First-principles data

We ran r²SCAN+SOC on free holes in kesterite Ag2SnTe4Zn (remark: The undoped crystal's own electrons and holes change the coefficient by 10 μV/K or more up to 10¹⁹ per cm³ at 600 K and up to 10¹⁹ at 900 K, and the second set's often at heavier doping and lower temperature too. Those values, of which some even have their sign reversed, hang on the gap, and on giving electrons and holes the same relaxation time. r2SCAN usually makes a gap too narrow. HSE06 gives these bands a gap of 0.69 eV) and found that its Seebeck coefficient at 900 K (doping 1e+18 per cm³) is -42 μV/K, its Seebeck coefficient at 900 K (doping 1e+19 per cm³) is 189 μV/K, its Seebeck coefficient at 900 K (doping 1e+20 per cm³) is 220 μV/K and its Seebeck coefficient at 900 K (doping 1e+21 per cm³) is 91 μV/K.
We ran r²SCAN+U on the (100) surface of La5V2O12 (space group C2) (ending in 2 La over 4 O, from the bulk band edges) and found that its surface electron affinity is 1.13 eV.
When a Bi-for-Se substitution (site 3 of 5) in trigonal Cd7Se5Te3Zn (space group P3m1, trigonal) (sublattice concentration 1/15) is calculated with r²SCAN+rVV10 (remark: doubtful), the net spin moment of the cell is 0.397 μB and the largest spin moment on one atom is 0.111 μB.
When orthorhombic Bi2RuSc8 (space group Immm, orthorhombic) is calculated with r2SCAN, the largest spin moment within a sphere is 0.53 μB.
We ran HSE06+SOC on electron carriers in orthorhombic CaCuSe3Y (space group Cmcm, orthorhombic) and found that its Seebeck coefficient at 300 K (doping 1e+18 per cm³) is -457 μV/K, its Seebeck coefficient at 300 K (doping 1e+19 per cm³) is -262 μV/K, its Seebeck coefficient at 300 K (doping 1e+20 per cm³) is -96 μV/K and its Seebeck coefficient at 300 K (doping 1e+21 per cm³) is -24 μV/K.
When Sr3MgPtO6 (space group R-3c) is calculated with r2SCAN, the electron density of states mass is 20 m_e, the effective density of conduction states at 300 K is 2.3e+21 per cm³, the distance to the next conduction band is 0.00 eV, the hole mass is 2.5 m_e, the hole density of states mass is 3.6 m_e and the effective density of valence states at 300 K is 1.7e+20 per cm³.
When a Mg–La defect pair (Mg(Zr)–La(Zr)) in m-O2Zr is calculated with HSE06 (remark: the host may rearrange around La_Zr–Mg_Zr(-1)), the metastable transition level above valence band (-1/-2) is 1.99 eV and the metastable transition level below conduction band (-1/-2) is 3.22 eV.
When orthorhombic In2O4Zn (space group Cmcm, orthorhombic) is calculated with HSE06, the theoretical smallest direct gap is 2.475 eV.
We ran HSE06 on a Se vacancy in monoclinic BCuSSe (space group Cc, monoclinic) and found that its transition level above valence band (+2/0) is 0.50 eV, its transition level below conduction band (+2/0) is 1.87 eV, its transition level above valence band (0/-1) is 1.00 eV, its transition level below conduction band (0/-1) is 1.37 eV, its transition level above valence band (-1/-2) is 1.75 eV and its transition level below conduction band (-1/-2) is 0.63 eV.
We ran r2SCAN on tetragonal InY2Zn7 (space group P-4m2, tetragonal) and found that its electrons per atom (filled shells, In 5p) is 3.3 and its band centre from the Fermi level (filled shells, In 5p) is -2.97 eV.
When rhombohedral CdHg2Te5Zn2 (space group R3m, rhombohedral) is calculated with PBEsol, the energy of formation is -0.27 eV per atom.
We ran r²SCAN+rVV10 on the (310) surface of tetragonal As4CdCu3 (space group I-42m, tetragonal) (remark: perhaps lowered by a distortion) and found that its surface energy is 0.28 J/m².
When monoclinic AsCl6CuRb (space group C2, monoclinic) is calculated with HSE06, the sizes of the largest moments within atomic spheres (Cu) is 0.69 μB.
When triclinic C20H18F8I2N4O2 (space group P-1, triclinic) is calculated with r²SCAN+rVV10, the theoretical band gap is 3.73 eV.
When triclinic Bi2MgO6Ti (space group P1, triclinic) is calculated with r2SCAN, the highest polar longitudinal frequency is 800 cm-1.
When tetragonal F6Mn4O (space group P42/nmc, tetragonal) is calculated with HSE06, the electronic permittivity is 2.65, the refractive index is 1.63, the birefringence is 0.013, the reflectance below the gap is 0.057 and the electronic polarisability is 11.2 Å³ per formula unit.
When scheelite-type NaO4Tc (T/K = 300) is calculated with r2SCAN, the median speed (heat carriers) is 1.7 km/s.
We ran r²SCAN+rVV10 on Sc5SbTe4 (space group Immm) and found that its unscreened plasma energy of free electrons is 4.57 eV, its least unscreened plasma energy over polarisations is 4.44 eV, its lowest plasmon is 16.92 eV, its sunlight absorbed by an opaque piece is 56 %, its daylight through a 10 nm film is 58 % and its width of hyperbolic range is 0.00 eV.
We ran r2SCAN on tetragonal As2Ba2O2Zn3 (space group I4/mmm, tetragonal) and found that its strongest infrared line is 241 cm-1, its strongest infrared line's intensity is 2002 km/mol, its total infrared intensity is 4946 km/mol and its highest polar longitudinal frequency is 409 cm-1.
When Pt7SnP2 (space group I4/mmm) is calculated with r2SCAN, the absorption of a small sphere in water (400 to 700 nm) is 14 μm²/μm³ and the absorption of a small sphere in water (700 to 1350 nm) is 3.5 μm²/μm³.
We ran PBEsol on monoclinic AgCuS5Sr2U (space group Cm, monoclinic) and found that its energy of formation is -1.35 eV per atom.
When Ti4ZnGa3 (space group Fmmm) is calculated with r2SCAN, the volume is 15.4 Å³ per atom.
When a film of cubic CsPbBr3(110) on cubic Ge(110), lattice match 2 is calculated with r²SCAN+rVV10, the work of separation is 0.555 J/m², the shortest distance across is 2.50 Å and the interface dipole is 0.0774 eV.
When tetragonal CoIr2 (space group I4/mmm, tetragonal) is calculated with r2SCAN, the theoretical band gap with spin-orbit coupling is 0.00 eV.